DFT results

At the GGA-PBE level, MgGeTiSnO6 [R3] shows a cell volume V (hexagonal axes) of 363.4 Å³ and a number of atoms in the cell of 30. At the optB88-vdW level, Ga5InP4Sb2 [P3m1] shows a cell volume V (Z = 1) of 301.8 Å³. At the r²SCAN+rVV10 level, SnKSb [#186] shows a cell volume V (6 atoms) of 215.6 Å³. At the rSCAN level, CrFePtPd [Pmm2] shows a cell volume V of 56.78 Å³, a number of formula units Z of 1 and a volume per atom of 14.20 Å³. At the r²SCAN level, MgSc5B4N4 [#166] shows a cell volume V (hexagonal axes, 42 atoms) of 454.9 Å³. According to GGA-PBEsol, AlSc3N4 [#166] has a cell volume V (hexagonal axes) of 250.4 Å³ and a number of formula units Z of 3. According to r²SCAN, NiIr2Si [#62] has a cell volume V of 207.8 Å³, a number of atoms in the cell of 16 and a volume per atom of 12.99 Å³. At the PW91 level, WC-type vanadium nitride shows a cell volume V (2 atoms) of 17.20 Å³ and a volume per atom of 8.601 Å³. At the PET-OMat-S (machine-learned potential) level, Sn3Ge2C9 [#160] shows a cell volume V (hexagonal axes, 42 atoms) of 510.1 Å³. At the r²SCAN level, Nb3Sc6LiNa2N12 [#42] shows a cell volume V (Z = 4) of 1088 Å³. According to r²SCAN, Ta2N3 [#164] has a cell volume V of 61.55 Å³, a number of atoms in the cell of 5 and a volume per atom of 12.31 Å³. At the r²SCAN level, BaGa2GeS6 [P1] shows a cell volume V (10 atoms) of 236.8 Å³ and a volume per atom of 23.68 Å³. At the PBE+D3 level, Sb2SeSI2 [Pmc21] shows a cell volume V of 379.5 Å³ and a number of formula units Z of 2. At the HSE level, AgPd2W [#123] shows a cell volume V (Z = 1) of 62.08 Å³. According to r²SCAN, Au13Li3 [#229] has a cell volume V (Z = 2) of 533.4 Å³. At the MACE-MPA-0 (machine-learned potential) level, FeMnNb4Ta4 [#65] shows a cell volume V of 335.2 Å³ and a number of formula units Z of 2. At the r²SCAN level, AlGaCdSe3Te [#1] shows a cell volume V of 194.9 Å³, a number of formula units Z of 1 and a volume per atom of 27.85 Å³. At the HSE level, pyrochlore Mn2Y2O7 shows a cell volume V of 961.0 Å³ and a number of formula units Z of 8. At the r²SCAN level, CoAg2SiO4 [#121] shows a cell volume V of 205.4 Å³ and a number of atoms in the cell of 16. According to r²SCAN, ScTaNi2Sn2 [P-4m2] has a cell volume V (12 atoms) of 219.1 Å³. At the GGA-PBEsol level, Fe2CaPAs [#107] shows a cell volume V of 149.3 Å³ and a number of formula units Z of 2. At the GGA-PBEsol level, PtAg3 [Pm-3m] shows a cell volume V (4 atoms) of 64.50 Å³. According to r²SCAN+rVV10, SnSe3 [#11] has a cell volume V (Z = 2) of 212.1 Å³. According to LDA+SOC, NbCaS3 [#221] has a cell volume V (Z = 1) of 107.3 Å³ and a volume per atom of 21.47 Å³.